{"compound": "Ra2Ca2Bi2S", "space_group": "I4/mmm", "method": "r2SCAN+rVV10", "energy of formation [eV/atom]": -1.51}
{"compound": "Sr5Zn2Bi5", "space_group": "No. 12", "method": "r2SCAN+rVV10", "energy of formation [eV/atom]": -0.80}